## CaCoNiSb2 (I-4m2, no. 119)
PBEsol results
conventional cell volume (10 atoms): 196.5 Å³

## LiNiO2 (C2/m, no. 12)
MACE-MPA-0 (machine-learned potential) results
cell volume V (8 atoms): 70.03 Å³

## CdZnS2 (P-6m2)
vdW-DF-cx results
unit cell volume: 203.0 Å³
number of formula units Z: 2

## LiCuZnHfS4 (P222, no. 16)
PET-MAD-S 1.6 (machine-learned potential) results
conventional cell volume (8 atoms): 163.1 Å³
volume per atom: 20.39 Å³